A15 Nb3Pt in Pm-3n, at 600 K / DFT (r2SCAN) / third-order anharmonic force in classically sampled thermal configurations as a percent of the harmonic force: 17 / percentage contribution of four-phonon processes to the scattering of heat-carrying phonons: 9 / 100 × κ_C/(κ_P + κ_C): 6
Th3Se3H3IBr2 in Cm, No. 8 / SevenNet-0+D3(BJ) (machine-learned potential) / wavenumber of the lowest-lying optical phonon at the Brillouin zone centre (negative if imaginary): 36.72 cm^-1
Rh(111)/CaCO3(10−14) / r2SCAN+rVV10 with HSE06 band edges / Schottky barrier to the conduction band: 3.92 eV
EuSe2 in I4/mcm, No. 140 / vdW-DF-cx / spin moment at the Eu site: 6.67 Bohr magnetons
BaRuZn2Ga in P4/mmm, No. 123 / DFT (r2SCAN) / R(450 nm): 34 % / R(550 nm): 36 % / R(633 nm): 33 % / R(650 nm): 33 %
Zr5CuBi3 in P63/mcm, No. 193 / DFT (r2SCAN) / frequency-pressure slope of the highest phonon mode: 4.0 cm-1/GPa / mode Grüneisen parameter γ of the highest optical phonon: 1.79 / smallest Gruneisen parameter of phonon modes at 50 cm-1 and above: 1.0 / incompressibility: 111 GPa
BaPtBi in P-6m2 / r2SCAN+rVV10 / free-carrier plasma energy without interband screening: 3.97 eV / minimum unscreened plasma energy over polarizations: 2.32 eV / lowest plasmon energy ħω_pl: 2.79 eV / transparency bandwidth above the plasmon resonance: 0.00 eV / −ε_1/ε_2 at 633 nm: 0.26 / percentage of solar radiation absorbed by an opaque slab: 54 %
RhGeSbO6 in P-31c, No. 163 / DFT (r2SCAN) / frequency ω of the strongest infrared-active mode: 569 cm^-1 / intensity of the strongest infrared line: 2161 km/mol / total intensity of the IR-active modes: 7039 km/mol / highest infrared-active longitudinal optical mode frequency: 730 cm^-1